According to r2SCAN, Ca3PtAl3 [C2/m] has an incompressibility of 48 GPa.